DFT results

At the r²SCAN+rVV10 level, cubic LiBr (100) on α-Li₂O (111) shows a W_sep of 0.236 J/m^2, a minimum atom–atom distance between film and substrate of 2.95 Å and an interface dipole barrier of 0.468 eV.

According to r²SCAN+rVV10, rock-salt ThGe (100) on ferroelectric orthorhombic HfO₂ (100) (remark: this method failed a lab check: work of separation) has a W_sep of 1.51 J/m^2.

At the r²SCAN+rVV10 level, cubic GaAs (110) on rhombohedral RhF₃ (101̄4) shows a W_sep of 2.03 J/m^2, a minimum atom–atom distance between film and substrate of 1.87 Å and an interface dipole barrier of -2.82 eV.

According to r²SCAN+rVV10, chalcopyrite AgInTe₂ (001) on tetragonal Ga₂Te₅ (101) has a W_sep of 0.55 J/m^2, a minimum atom–atom distance between film and substrate of 2.60 Å and an interface dipole barrier of 0.51 eV.

At the r²SCAN+rVV10 level, trigonal BaMg₂Bi₂ (0001) on trigonal SnSe₂ (0001) shows a W_sep of 0.505 J/m^2, a minimum atom–atom distance between film and substrate of 2.65 Å and an interface dipole barrier of -1.11 eV.

According to r²SCAN+rVV10, rhombohedral BaTiF₆ (101̄0) on monoclinic TaON (100) has a W_sep of 0.764 J/m^2, a minimum atom–atom distance between film and substrate of 2.18 Å and an interface dipole barrier of -1.08 eV.

According to r²SCAN+rVV10, body-centered cubic Na (100) on cubic ScS (100) has a W_sep of 0.459 J/m^2, a minimum atom–atom distance between film and substrate of 2.81 Å and a contact potential across the interface of -0.0611 eV.

At the r²SCAN+rVV10 level, orthorhombic Ag₃Sn (100) on tetragonal Nb₂₁S₈ (110) shows a W_sep of 2.96 J/m^2, a minimum atom–atom distance between film and substrate of 2.79 Å and a contact potential across the interface of 0.913 eV.

At the r²SCAN+rVV10 level, Fm-3m Pt(111) on P63/mmc V2AlC(0001), fit 2 shows a W_sep of 6.03 J/m^2, a minimum atom–atom distance between film and substrate of 2.35 Å and a contact potential across the interface of 0.958 eV.

At the r²SCAN+rVV10 level, cubic NaCl (100) on tetragonal SnO₂ (100), coincidence cell 2 shows a W_sep of 0.356 J/m^2, a minimum atom–atom distance between film and substrate of 2.30 Å and an interface dipole barrier of -1.17 eV.

At the r²SCAN+rVV10 level, hexagonal Cr₂AlC (0001) on tetragonal Si₃Ge (110) [diamond structure (100)] (remark: this method failed a lab check: work of separation) shows a W_sep of 3.97 J/m^2.

According to r²SCAN+rVV10, cubic Ir (110) on skutterudite CoSb₃ (110) (remark: this method failed a lab check: work of separation) has a W_sep of 3.91 J/m^2.

According to r²SCAN+rVV10, face-centered cubic Pt (100) on orthorhombic ScGe₂ (010) has a W_sep of 4.56 J/m^2, a minimum atom–atom distance between film and substrate of 2.49 Å and a contact potential across the interface of 0.733 eV.

At the r²SCAN+rVV10 level, orthorhombic OsP₂ (101) on cubic NaBr (100) shows a W_sep of 0.415 J/m^2, a minimum atom–atom distance between film and substrate of 2.96 Å and an interface dipole barrier of 1.13 eV.

At the r²SCAN+rVV10 level, MgCu2-type ScNi₂ (111) on CsCl-type VTc (111) shows a W_sep of 4.15 J/m^2, a minimum atom–atom distance between film and substrate of 2.28 Å and a contact potential across the interface of 0.75 eV.

At the r²SCAN+rVV10 level, cubic MgAl₂O₄ (110) on orthorhombic LaFeO₃ (100) shows a W_sep of 2.93 J/m^2, a minimum atom–atom distance between film and substrate of 1.82 Å and an interface dipole barrier of 0.629 eV.